monoclinic Ca₅NbO₆ [C2/m] was studied in MS-PBEl (remark: doubtful: a missing or small moment may come from starting with too little spin, or none), where its density of electronic states g(E) within roughly 0.4 eV on either side of the Fermi level equals 0.527 states/eV per atom.
trigonal SrMg₂N₂ [P3̄m1] (at 600 K) was studied in r2SCAN, where its κ_lat equals 5.1 W/mK, its κ_lat without phonon-isotope scattering equals 5.1 W/mK, its lattice thermal conductivity of a polycrystal with 100 nm grains equals 3.7 W/mK, its lattice thermal diffusivity αL equals 1.8 mm²/s, its isochoric volumetric heat capacity equals 2.73 MJ/(m³ K) and its heat-capacity-weighted anharmonic phonon linewidth as a percentage of frequency equals 3.8.
Within r2SCAN, MnCoIrGa [F-43m] is found to have an elastic stiffness constant C11 of 246 GPa, an elastic stiffness constant C12 of 158 GPa and an elastic stiffness constant C44 of 133 GPa.
Within r2SCAN, LiSr3PtO6 [R-3c] is found to have a local magnetic moment on Pt of 0.32 μ_B and a local magnetic moment on O of 0.09 μ_B.
BaYLiAg [I4/mmm] was studied in HSE06, where its formation energy equals -0.07 eV atom⁻¹.
Within r2SCAN, cubic Sr₂TaNbO₆ [Fm3̄m] is found to have an interband contribution to ε2 at 3 eV of 0.45 and an interband contribution to ε2 at 5 eV of 0.78.
Within r²SCAN+SOC, orthorhombic BaAgAuTe₂ [Cmme] is found to have an electron effective mass m* of 0.27 m_0.
Within HSE06, monoclinic SrMn₃O(PO₄)₃ [P2₁/m] is found to have a max. abs. magnetic moment per Mn atom (within atomic spheres) of 3.38 μ_B.
Within r2SCAN, tetragonal MgAu₅As [P4/mmm] (on the lattice of MgPt5As) is found to have a min. optical phonon freq. at Γ (imag. as negative) of 68.44 1/cm.
tetragonal ZrNiPt₂ [I4/mmm] was studied in r2SCAN, where its DOS(EF) equals 0.45 per eV per atom.
Neutral Vac_Sn (site 3 of 4) in trigonal AuCu₇Sn₈ [P3̄m1] (48-atom cell, from the pure elements) was studied in TM (remark: doubtful: it includes the strain energy of another functional's geometry), where its defect formation energy equals 2.32 eV.
Within r²SCAN+rVV10 shifted to the HSE06 gap, triclinic C₉H₁₈N₂O₃S [P1̄] is found to have a refractive index at 589 nm nearly normal to the ab plane of 1.53, a n (λ = 589 nm, E at 30° to a) of 1.64 and a n(589 nm) at 10° from the b axis of 1.66.
triclinic BGGS (BaGa₂GeS₆) [P1] was studied in r2SCAN, where its average volume per atom equals 23.7 Å3/atom.
monoclinic Li₄RuSbO₆ [C2] was studied in r2SCAN, where its n(O 2p) per atom summed over filled states equals 5.1 and its oxygen 2p band centre (filled states only, valence band top at zero) equals -4.54 eV.
tetragonal MgP₂ [P4₃2₁2] was studied in HSE06, where its calculated energy gap equals 2.15 eV.
Within r²SCAN+U, monoclinic TlPuO(AsO₄) [C2/c] is found to have a net spin moment of 0.50 μB/atom.